Calculated properties

## Fe-Co-Ni compound Fe$_{2}$Co$_{5}$Ni [No. 139]
r2SCAN results
nearest-neighbour spacing d(Co–Co): 2.49 Å
d$_{NN}$(Fe–Co): 2.49 Å
d$_{NN}$(Fe–Ni): 2.49 Å